With PBEsol+DMFT, we obtain for Mn2N in P6_3/mmc (+3.6% biaxial strain in the (0001) plane) an electronic specific-heat coefficient γ of 9.132 mJ/(mol K²).
With r2SCAN+rVV10, we obtain for Sn6Te3Se2S in C2/m an energy above hull (E_hull) of 42 meV atom⁻¹, a cohesive energy of the solid of 3.41 eV per atom, an electronic density of states at the Fermi level N(E_F) of 0.004 per eV per atom, a Sommerfeld constant without mass enhancement of 0.1 mJ/(mol K²), a theoretical density of 6.20 g cm⁻³ and a heat of formation with spin-orbit effects included of -0.334 eV per atom.
With DFT-r2SCAN, we obtain for Ag4SnP10 in R3m a phonon entropy at 50 K of 52 J/(mol K), a phonon entropy at 100 K of 148 J/(mol K), a phonon entropy at 200 K of 310 J/(mol K), a phonon entropy at 298 K of 434 J/(mol K), a phonon entropy at 600 K of 675 J/(mol K) and a phonon entropy at 1000 K of 862 J/(mol K).
With r2SCAN+U, we obtain for NaMnVO4 in Pnma a Cv (T = 50 K) of 25.9 J/(mol K), a Cv (T = 100 K) of 65.8 J/(mol K), a Cv (T = 200 K) of 112.7 J/(mol K), a Cv (T = 298 K) of 135.1 J/(mol K), a Cv (T = 600 K) of 161.0 J/(mol K) and a Cv (T = 1000 K) of 169.4 J/(mol K).
With r2SCAN+rVV10, we obtain for Cs3Ag2CdBr9 in P-3m1 an energy above hull (E_hull) of 22 meV atom⁻¹, a cohesive energy of the solid of 2.77 eV per atom, an electronic density of states at the Fermi level N(E_F) of 0.22 per eV per atom, a Sommerfeld constant without mass enhancement of 8.0 mJ/(mol K²) and a theoretical density of 5.05 g cm⁻³.
Calculations on Y2Ir3Ge4 in Cmce with DFT-r2SCAN yield an energy above hull (E_hull) of 58 meV atom⁻¹, a cohesive energy of the solid of 5.81 eV per atom, an electronic density of states at the Fermi level N(E_F) of 0.36 per eV per atom, a Sommerfeld constant without mass enhancement of 7.56 mJ/(mol K²), a theoretical density of 11.1 g cm⁻³ and a heat of formation with spin-orbit effects included of -0.790 eV per atom.
With DFT-r2SCAN, we obtain for Sr3PtO6 in R-3 an energy above hull (E_hull) of 63 meV atom⁻¹, a cohesive energy of the solid of 4.86 eV per atom, an electronic density of states at the Fermi level N(E_F) of 0.61 per eV per atom, a Sommerfeld constant without mass enhancement of 14.4 mJ/(mol K²), a theoretical density of 5.76 g cm⁻³ and a heat of formation with spin-orbit effects included of -2.077 eV per atom.
With r2SCAN+rVV10, we obtain for La3FeSb in Pm-3m an energy above hull (E_hull) of 174 meV atom⁻¹, a cohesive energy of the solid of 4.56 eV per atom, an electronic density of states at the Fermi level N(E_F) of 0.70 per eV per atom, a Sommerfeld constant without mass enhancement of 8.25 mJ/(mol K²), a theoretical density of 7.05 g cm⁻³ and a heat of formation with spin-orbit effects included of -0.479 eV per atom.
Calculations on GdAlO3 perovskite in Pnma with hybrid HSE06, quasi-harmonic to first order, at constant pressure, with the electrons' part, if any yield a C_p(300 K) from HSE06 of 93.0 J/(mol K).
Calculations on Sc2Te3 in R-3c with PET-OMAD-S (machine-learned potential) yield a lowest ω_opt(Γ) (< 0 if imaginary) of 53.37 cm^-1, an orientation-averaged linear thermal expansion coefficient α_L(300 K) of 11.65 10⁻⁶/K, a Grüneisen constant γ at 300 K of 1.191, a C_p(300 K) of 121.45 J/(mol K) and a S(298.15 K) of 205.05 J/(mol K).
With DFT-PBEsol, we obtain for TaMoCo2 in Cmmm a lowest ω_opt(Γ) (< 0 if imaginary) of 65.09 cm^-1, an orientation-averaged linear thermal expansion coefficient α_L(300 K) of 8.120 10⁻⁶/K, a Grüneisen constant γ at 300 K of 2.079, a C_p(300 K) of 97.80 J/(mol K) and a S(298.15 K) of 130.16 J/(mol K).
With PBEsol+DMFT, we obtain for Ti3Co5 in Cmmm (+1% uniaxial strain along [001]) an electronic specific-heat coefficient γ of 21.480 mJ/(mol K²).
With PET-OMAD-S (machine-learned potential), we obtain for HfZrGe2 in P4/mmm a S(298.15 K) of 131.08 J/(mol K).
With DFT-r2SCAN, we obtain for CrAu14Sn in Amm2 an energy above hull (E_hull) of 37 meV atom⁻¹, a cohesive energy of the solid of 3.42 eV per atom, an electronic density of states at the Fermi level N(E_F) of 0.33 per eV per atom, a Sommerfeld constant without mass enhancement of 12.3 mJ/(mol K²), a theoretical density of 17.13 g cm⁻³ and a heat of formation with spin-orbit effects included of -0.004 eV per atom.
With DFT-r2SCAN, we obtain for CaMnIn5 in P4/mmm an energy above hull (E_hull) of 16 meV atom⁻¹, a cohesive energy of the solid of 2.73 eV per atom, an electronic density of states at the Fermi level N(E_F) of 0.41 per eV per atom, a Sommerfeld constant without mass enhancement of 6.65 mJ/(mol K²) and a theoretical density of 6.52 g cm⁻³.
Calculations on Heusler TaCo2Al (-2.25% biaxial strain in the (001) plane, other dimensions held) with PBEsol+DMFT yield an electronic specific-heat coefficient γ of 19.184 mJ/(mol K²).
With PET-OMAD-S (machine-learned potential), we obtain for TiOs in R-3m an orientation-averaged linear thermal expansion coefficient α_L(300 K) of 6.980 10⁻⁶/K, a Grüneisen constant γ at 300 K of 1.846, a C_p(300 K) of 46.34 J/(mol K) and a S(298.15 K) of 57.60 J/(mol K).
With DFT-r2SCAN, we obtain for Ca2La6CoRu in Fm-3m an energy above hull (E_hull) of 66 meV atom⁻¹, a cohesive energy of the solid of 3.95 eV per atom, an electronic density of states at the Fermi level N(E_F) of 1.05 per eV per atom, a Sommerfeld constant without mass enhancement of 24.7 mJ/(mol K²) and a theoretical density of 5.05 g cm⁻³.
Calculations on BaPtSn in C2/m with DFT-r2SCAN yield an energy above hull (E_hull) of 62 meV atom⁻¹, a cohesive energy of the solid of 4.56 eV per atom, an electronic density of states at the Fermi level N(E_F) of 0.44 per eV per atom, a Sommerfeld constant without mass enhancement of 3.09 mJ/(mol K²), a theoretical density of 8.51 g cm⁻³ and a heat of formation with spin-orbit effects included of -0.875 eV per atom.
Calculations on non-crystalline Ge37As30S33 with r2SCAN+rVV10 (remark: a learned potential made the glass) yield a lattice vibrational entropy at 300 K of 4.07 k_B per atom and a phonon zero-point energy of 34.5 meV atom⁻¹.
Calculations on Y2IrGa3 in P6_3/mmc with DFT-r2SCAN yield an energy above hull (E_hull) of 47 meV atom⁻¹, a cohesive energy of the solid of 4.80 eV per atom, an electronic density of states at the Fermi level N(E_F) of 0.24 per eV per atom, a Sommerfeld constant without mass enhancement of 3.36 mJ/(mol K²), a theoretical density of 8.63 g cm⁻³ and a heat of formation with spin-orbit effects included of -0.818 eV per atom.
Calculations on Mn2HfAl in Fm-3m with DFT-r2SCAN yield an energy above hull (E_hull) of 107 meV atom⁻¹, a cohesive energy of the solid of 4.30 eV per atom, an electronic density of states at the Fermi level N(E_F) of 0.80 per eV per atom, a Sommerfeld constant without mass enhancement of 7.52 mJ/(mol K²), a theoretical density of 8.43 g cm⁻³ and a heat of formation with spin-orbit effects included of -0.198 eV per atom.
With r2SCAN+rVV10, we obtain for OsCl4 in Cmmm a phonon entropy at 50 K of 21.5 J/(mol K), a phonon entropy at 100 K of 55.5 J/(mol K), a phonon entropy at 200 K of 115.5 J/(mol K), a phonon entropy at 298 K of 159.0 J/(mol K), a phonon entropy at 600 K of 241.5 J/(mol K) and a phonon entropy at 1000 K of 304.5 J/(mol K).
With DFT-r2SCAN, we obtain for Y2Cu3Al5 in Ibam an energy above hull (E_hull) of 27 meV atom⁻¹, a cohesive energy of the solid of 4.27 eV per atom, an electronic density of states at the Fermi level N(E_F) of 0.32 per eV per atom, a Sommerfeld constant without mass enhancement of 7.6 mJ/(mol K²) and a theoretical density of 4.77 g cm⁻³.